DFT results

Sr3As4S9 (Pna21) was studied in r2SCAN, where its 4s-projected electron count per As site in the occupied bands equals 1.8, its centroid of the occupied As 4s PDOS (E_VBM = 0) equals -10.28 eV, its 4p-projected electron count per As site in the occupied bands equals 2.7, its 3p-projected electron count per S site in the occupied bands equals 4.8 and its centroid of the occupied S 3p PDOS (E_VBM = 0) equals -2.50 eV. Within r2SCAN+rVV10, fcc Cu(100) deposited on orthorhombic LaRh(010) is found to have a work per unit area to separate the interface into two free surfaces of 2.16 J/m2, a shortest distance across the interface of 2.61 angstrom and a junction contact potential of 1.78 eV. Si replacing P (Si_P) in HgPbP14 (Pnma, no. 62) (Wyckoff position 4c at (0.09, 0.25, 0.39), growth conditions giving the defect its lowest formation energy) was studied in r2SCAN with HSE06 band edges (remark: further charges may be stable), where its E_form at the VBM (q = 0) equals 1.25 eV and its E_form at the VBM (q = -1) equals 2.07 eV. Within r2SCAN, Y2ZrPt2 (P4/mbm, no. 127) is found to have a density of states at the Fermi level of 0.94 per eV per atom. amorphous Ge33Se53Te14 was studied in r2SCAN+rVV10 (remark: a learned potential made the glass; its conductivities tend to be high), where its 300 K min. thermal conductivity (Cahill-Pohl) equals 0.26 W m⁻¹ K⁻¹, its Cahill-Pohl lower limit to the thermal conductivity at high T equals 0.27 W m⁻¹ K⁻¹, its longitudinal speed of sound equals 2.26 km s⁻¹ and its transverse sound velocity equals 1.24 km s⁻¹. Within HSE06, NiGe2 (Pnnm, no. 58) is found to have an E_form of -0.13 eV/atom. Within r2SCAN+U, FeHfTaO6 (P4_2nm, no. 102) is found to have a me* of 13.00 m₀. Within r2SCAN+rVV10, Rb2TlVSe4 (I-42m) is found to have a zz component of the Rb electric-field-gradient tensor in its principal axis system of -6.11 ×10²¹ V/m², a rubidium electric field gradient (EFG) asymmetry parameter of 0.48, a size of the Rb NMR quadrupolar coupling CQ of 19.7 MHz, a position of the highest-frequency peak in the rubidium NQR spectrum of 10.2 MHz, a zz component of the Tl electric-field-gradient tensor in its principal axis system of -13.6 ×10²¹ V/m² and a thallium electric field gradient (EFG) asymmetry parameter of 0.00. Within r2SCAN+rVV10, In2(N2H6)F8·2H2O (P-1) is found to have a K/G of 2.52, a P-wave velocity VP of 4.94 km s⁻¹, a transverse elastic wave velocity vt of 2.52 km s⁻¹, a mean acoustic wave velocity of 2.82 km s⁻¹, a Debye temperature (ΘD) of 401 K and a κ_min of 1.3 W m⁻¹ K⁻¹. Within r2SCAN, CuAuZnGeS4 (I-4, no. 82) is found to have an E_form of -0.44 eV/atom. ordered IrGa0.75Al0.25 (P4/mmm, no. 123) was studied in r2SCAN, where its Re εr at 633 nm wavelength equals 2.4 and its ε2 at 633 nm equals 17. Within r2SCAN, Ag2HgSiS4(001) (I-42m, no. 121) (outermost layer half a layer of Ag, subsurface 2 S) is found to have a γ_surf of 0.31 J/m2.